Task: estimate the WC result for CoFe (space group R-3m).
Answer: total spin moment per formula unit 4.09 μB

Q: What does r²SCAN give for TlLi$_{7}$ (space group No. 225)?
A: The total spin moment per formula unit is 0.00 μB.

Task: estimate the r²SCAN result for NbC$_{6}$ (space group No. 191) (remark: the magnetic order is undecided).
Answer: total spin moment per formula unit 0.87 μB

Task: estimate the r²SCAN result for Ir$_{2}$Eu$_{2}$Br (space group No. 187) (remark: the magnetic order is undecided).
Answer: total spin moment per formula unit 12.84 μB

Task: estimate the r²SCAN result for VTe$_{2}$ (space group No. 58) (remark: not the ground state).
Answer: total spin moment per formula unit 0.00 μB

Task: estimate the r²SCAN result for Rh$_{4}$LaBaSi$_{4}$ (space group No. 65).
Answer: total spin moment per formula unit 0.00 μB

Q: What does r2SCAN+rVV10 give for Rb$_{2}$AgTbCl$_{6}$ (space group Fm$\bar{3}$m, cubic) (remark: 4f moments left out)?
A: The total spin moment per formula unit is 0.00 μB.

Task: estimate the r2SCAN+rVV10 result for CdZnS2 (space group P-4m2).
Answer: total spin moment per formula unit 0.00 μB

Task: estimate the r2SCAN+U result for SnIn$_{2}$MnO$_{6}$ (space group No. 146).
Answer: total spin moment per formula unit 0.00 μB

Q: What does PBE give for FeZrSr$_{2}$O$_{6}$ (space group No. 225) (remark: doubtful; other calculations of this phase find no net moment)?
A: The total spin moment per formula unit is 2.0 μB.

Task: estimate the r2SCAN+U result for Cr$_{5}$O$_{9}$ (space group No. 15).
Answer: total spin moment per formula unit 12.00 μB

Q: What does PBE+U give for Ba2MnTl2O6 (space group I4/mmm)?
A: The total spin moment per formula unit is 0.00 μB.

Q: What does r²SCAN give for TiPN$_{3}$ (space group No. 15)?
A: The total spin moment per formula unit is 0.00 μB.

Task: estimate the PBE result for BaCs$_{4}$S$_{3}$ (space group No. 63).
Answer: total spin moment per formula unit 0.00 μB

Q: What does r²SCAN give for Pt$_{9}$FeMn$_{2}$ (space group No. 164) (remark: another spin order may be lower)?
A: The total spin moment per formula unit is 14.13 μB.

Task: estimate the r²SCAN result for Mg$_{2}$ScY (space group No. 123).
Answer: total spin moment per formula unit 0.41 μB